Calculated properties

Task: estimate the MACE-MPA-0 (machine-learned potential) result for YZnPO [No. 166].
Answer: cell volume V (hexagonal axes) 406.5 Å³, number of formula units Z 6 and volume per atom 16.94 Å³

Task: estimate the GFN1-xTB (tight binding) result for InGa₃O₆ [No. 146].
Answer: cell volume V (hexagonal axes) 331.9 Å³ and number of atoms in the cell 30

Task: estimate the r2SCAN meta-GGA result for orthorhombic CaVO3 [Pnma].
Answer: cell volume V (Z = 4) 213.0 Å³

Q: What does MS2 give for half-Heusler NbFeSb?
A: The cell volume V (12 atoms) is 205.1 Å³.

Task: estimate the r2SCAN meta-GGA result for ZrPtGe [No. 216].
Answer: cell volume V 234.8 Å³ and number of atoms in the cell 12

Q: What does DFT (PBEsol) give for V₃CAs [No. 63]?
A: The cell volume V is 234.6 Å³ and the number of atoms in the cell is 20.

Task: estimate the r2SCAN+rVV10 result for V₂Mo₂O₁₁ [No. 2].
Answer: cell volume V (15 atoms) 197.8 Å³

Q: What does r2SCAN meta-GGA give for TaV2Ge2 [P4/mbm]?
A: The cell volume V is 147.9 Å³ and the number of formula units Z is 2.